orthorhombic AgTe5 [Cmcm]; r2SCAN+D4; barrier to sliding 7.85 meV/Å²; barrier to sliding, at the harder gap if there are two 7.85 meV/Å²
monoclinic TiS3 [P21/m]; r2SCAN+rVV10; barrier to sliding 2.63 meV/Å²; barrier to sliding, at the harder gap if there are two 2.63 meV/Å²